We ran r²SCAN on Ti₂RhN in R3̄m and found that its bare conduction-electron plasma energy E_p is 4.52 eV, its minimum principal-axis bare plasma energy ħω_p,min is 3.17 eV, its lowest-energy plasmon is 11.78 eV, its plasmonic quality factor −ε_1/ε_2 at 633 nm is 0.10, its solar absorptance α_s (opaque) is 38 % and its luminous transmittance T_lum for a 10 nm thin film is 22 %. We ran r²SCAN on CaCuGa₂Al in I4̄m2 and found that its bare conduction-electron plasma energy E_p is 5.62 eV, its minimum principal-axis bare plasma energy ħω_p,min is 5.14 eV, its lowest-energy plasmon is 13.94 eV, its solar absorptance α_s (opaque) is 43 %, its luminous transmittance T_lum for a 10 nm thin film is 24 % and its hyperbolic window width is 0.00 eV. We ran r²SCAN on NbZn₁₅ in P6̄m2 and found that its bare conduction-electron plasma energy E_p is 4.85 eV, its minimum principal-axis bare plasma energy ħω_p,min is 3.87 eV, its lowest-energy plasmon is 13.88 eV, its plasmonic quality factor −ε_1/ε_2 at 633 nm is 0.32, its solar absorptance α_s (opaque) is 29 % and its luminous transmittance T_lum for a 10 nm thin film is 11 %. When Y₃PtIn₅ in P6̄2m is calculated with r²SCAN, the bare conduction-electron plasma energy E_p is 2.41 eV, the minimum principal-axis bare plasma energy ħω_p,min is 2.18 eV, the lowest-energy plasmon is 12.82 eV, the solar absorptance α_s (opaque) is 47 %, the luminous transmittance T_lum for a 10 nm thin film is 22 % and the hyperbolic window width is 0.00 eV. We ran r²SCAN on Ba4YBi3O12 in Im-3m and found that its bare conduction-electron plasma energy E_p is 1.78 eV, its lowest-energy plasmon is 0.98 eV, its above-plasmon transparency window width is 0.59 eV, its solar absorptance α_s (opaque) is 80 %, its luminous transmittance T_lum for a 10 nm thin film is 78 % and its average imaginary part of the interband relative permittivity (800–2500 nm) is 1.1. When HfNbS₄ in C2/m is calculated with r²SCAN+rVV10, the bare conduction-electron plasma energy E_p is 3.25 eV, the minimum principal-axis bare plasma energy ħω_p,min is 1.11 eV, the lowest-energy plasmon is 1.19 eV, the above-plasmon transparency window width is 0.06 eV, the solar absorptance α_s (opaque) is 65 % and the luminous transmittance T_lum for a 10 nm thin film is 44 %. When CoNiZnGe in F4̄3m is calculated with r²SCAN, the bare conduction-electron plasma energy E_p is 6.14 eV, the lowest-energy plasmon is 18.74 eV, the solar absorptance α_s (opaque) is 44 %, the luminous transmittance T_lum for a 10 nm thin film is 29 % and the average imaginary part of the interband relative permittivity (800–2500 nm) is 9.7. We ran r²SCAN on HfNiPt in P4/nmm and found that its bare conduction-electron plasma energy E_p is 3.88 eV, its minimum principal-axis bare plasma energy ħω_p,min is 3.10 eV, its lowest-energy plasmon is 14.66 eV, its solar absorptance α_s (opaque) is 38 %, its luminous transmittance T_lum for a 10 nm thin film is 14 % and its hyperbolic window width is 0.00 eV. When Y₃AgGa₁₂ in P4/mmm is calculated with r²SCAN, the bare conduction-electron plasma energy E_p is 5.23 eV, the minimum principal-axis bare plasma energy ħω_p,min is 3.84 eV, the lowest-energy plasmon is 14.03 eV, the plasmonic quality factor −ε_1/ε_2 at 633 nm is 0.51, the solar absorptance α_s (opaque) is 26 % and the luminous transmittance T_lum for a 10 nm thin film is 12 %. We ran r²SCAN on TaNbNiP in P2₁/m and found that its bare conduction-electron plasma energy E_p is 3.51 eV, its minimum principal-axis bare plasma energy ħω_p,min is 2.89 eV, its lowest-energy plasmon is 20.76 eV, its solar absorptance α_s (opaque) is 46 %, its luminous transmittance T_lum for a 10 nm thin film is 21 % and its hyperbolic window width is 0.00 eV. We ran r²SCAN on Ti3MnRh2Ga3 in P-62m and found that its bare conduction-electron plasma energy E_p is 2.64 eV, its minimum principal-axis bare plasma energy ħω_p,min is 2.34 eV, its lowest-energy plasmon is 14.42 eV, its solar absorptance α_s (opaque) is 48 %, its luminous transmittance T_lum for a 10 nm thin film is 14 % and its hyperbolic window width is 0.00 eV. We ran r²SCAN on Pa2Ru6P in Fm-3m and found that its bare conduction-electron plasma energy E_p is 4.92 eV, its lowest-energy plasmon is 12.63 eV, its solar absorptance α_s (opaque) is 43 %, its luminous transmittance T_lum for a 10 nm thin film is 21 % and its average imaginary part of the interband relative permittivity (800–2500 nm) is 37. We ran r²SCAN on La₂Au₃Ga₄Al in P4̄m2 and found that its bare conduction-electron plasma energy E_p is 4.72 eV, its minimum principal-axis bare plasma energy ħω_p,min is 3.53 eV, its lowest-energy plasmon is 13.19 eV, its plasmonic quality factor −ε_1/ε_2 at 633 nm is 0.06, its solar absorptance α_s (opaque) is 41 % and its luminous transmittance T_lum for a 10 nm thin film is 26 %. When Ag₉In₂Ga in P4/mmm is calculated with r²SCAN, the bare conduction-electron plasma energy E_p is 8.05 eV, the minimum principal-axis bare plasma energy ħω_p,min is 7.83 eV, the plasmonic quality factor −ε_1/ε_2 at 633 nm is 3.0, the solar absorptance α_s (opaque) is 15 %, the luminous transmittance T_lum for a 10 nm thin film is 40 % and the hyperbolic window width is 0.00 eV. When PtZnGa in P4₂/mmc is calculated with r²SCAN, the bare conduction-electron plasma energy E_p is 7.38 eV, the lowest-energy plasmon is 14.77 eV, the plasmonic quality factor −ε_1/ε_2 at 633 nm is 1.6, the solar absorptance α_s (opaque) is 22 %, the luminous transmittance T_lum for a 10 nm thin film is 33 % and the hyperbolic window width is 0.00 eV. When Pd₂Pt₅Ga in Pbam is calculated with r²SCAN, the bare conduction-electron plasma energy E_p is 3.69 eV, the minimum principal-axis bare plasma energy ħω_p,min is 3.00 eV, the plasmonic quality factor −ε_1/ε_2 at 633 nm is 0.70, the solar absorptance α_s (opaque) is 28 %, the luminous transmittance T_lum for a 10 nm thin film is 19 % and the hyperbolic window width is 0.00 eV.